DFT results

formula & symmetry & case & method & result \\
\hline
Ti2Fe2IrPtGa2 & P-4m2 & - & r2SCAN & energy above the convex hull 56 meV per atom; E_coh per atom 5.26 eV/atom; density of states at the Fermi level 0.27 per eV per atom; γ_bare 5.12 mJ/(mol K²); theoretical density 11.11 g/cm3; formation enthalpy with spin-orbit coupling -0.603 eV/atom \\
δ-WN & P-6m2 & - & PET-OMAD-S (machine-learned potential) & lowest zone-center optical phonon frequency (negative if imaginary) 461.5 cm-1; α_V/3 (300 K) 6.295 10⁻⁶/K; α_⊥c(300 K) 10.54 10⁻⁶/K; α_c at room temperature -2.200 10⁻⁶/K; Grüneisen constant γ at room temperature 2.009; C_P(T = 300 K) 41.58 J/(mol K) \\
ScNb2O6 & #4 & -1% uniaxial strain along [100] & PBEsol+DMFT & Sommerfeld parameter γ 11.538 mJ/(mol K²) \\
SrZrNi2 & #123 & - & PBEsol+DMFT & Sommerfeld parameter γ 6.392 mJ/(mol K²) \\
La2Al2Ge2C & #12 & - & r2SCAN & energy above the convex hull 50 meV per atom; E_coh per atom 4.98 eV/atom; density of states at the Fermi level 0.10 per eV per atom; γ_bare 1.68 mJ/(mol K²); theoretical density 5.57 g/cm3 \\
Mg12In3Al & #123 & - & r2SCAN & energy above the convex hull 6 meV per atom; E_coh per atom 2.04 eV/atom; density of states at the Fermi level 0.37 per eV per atom; γ_bare 14.1 mJ/(mol K²); theoretical density 3.15 g/cm3 \\
B1 yttrium monoantimonide (YSb) & - & - & PBEsol & α_V/3 (300 K) 10.34 10⁻⁶/K; Grüneisen constant γ at room temperature 1.444; C_P(T = 300 K) 48.86 J/(mol K); S(298.15 K) 77.80 J/(mol K) \\
TiNb(PO4)3 & R3c & - & r2SCAN & heat capacity at 50 K and constant volume 41 J/(mol K); heat capacity at 100 K and constant volume 105 J/(mol K); heat capacity at 200 K and constant volume 207 J/(mol K); heat capacity at 298 K and constant volume 270 J/(mol K); heat capacity at 600 K and constant volume 364 J/(mol K); heat capacity at 1000 K and constant volume 400 J/(mol K) \\